Computed values

compound  space group  system  theory  result
NiTb2Si3  No. 191  -  r2SCAN  mass density 6.90 g/cm^3; energy above the lowest-energy combination of other phases -21 meV atom⁻¹; density of states at the Fermi energy 0.38 per eV per atom
Cs5AuPoO2  P4/mmm  -  r2SCAN+rVV10 shifted to the HSE06 gap  calculated onset–gap separation (E_onset − E_gap) 0.53 eV; photon energy at which the direct absorption coefficient reaches 10 μm⁻¹ 3.30 eV; coefficient of direct absorption for 589 nm light 0.00 per μm; maximum theoretical PV efficiency for a 0.5-micrometer-thick absorber (direct absorption only) 6.5 %
MoTl2LiF6  No. 225  -  r2SCAN+U  absolute difference between majority- and minority-spin VBM energies 1.14 eV; opposite-spin conduction band edge above the CBM 0.17 eV
2H-molybdenum disulfide  -  Ag_i  r2SCAN+rVV10 with HSE06 band edges  E(0/+) - E_VBM 1.38 eV; E_CBM - E(0/+) 0.09 eV
ZrNaRbBr6  No. 163  -  r2SCAN+rVV10  average volume of rubidium atoms by Bader partitioning 29.5 Å^3; average volume of sodium atoms by Bader partitioning 9.5 Å^3; average volume of zirconium atoms by Bader partitioning 12.7 Å^3; average volume of bromine atoms by Bader partitioning 43.0 Å^3
K3ScP2  Ibam  -  r2SCAN+rVV10  r.m.s. amplitude of vibration of potassium parallel to the a axis at 298 K 0.177 Å; root-mean-square displacement of potassium atoms along b at 298 K 0.177 Å; K c-axis RMS displacement at 298 K 0.178 Å; r.m.s. amplitude of vibration of scandium parallel to the a axis at 298 K 0.111 Å; root-mean-square displacement of scandium atoms along b at 298 K 0.111 Å; Sc c-axis RMS displacement at 298 K 0.098 Å
beta-platinum dioxide  -  -  r2SCAN+U  magnetization M 0.00 μ_B/atom
Ga3Cu2Ca  No. 191  -  r2SCAN  interband contribution to ε2 at 0.5 eV 32; interband contribution to ε2 at 0.75 eV 13; interband contribution to ε2 at 1 eV 23; interband contribution to ε2 at 1.25 eV 42; interband contribution to ε2 at 1.5 eV 40; interband contribution to ε2 at 2 eV 13